First-principles data

compound, space group, functional, energy of mixing from Ti3Pt4Bi4 and Ti3Ni4Bi4 in the I-42m structure [meV/atom]
Ti3NiPt3Bi4, Cm, HSE06 hybrid DFT, 5.800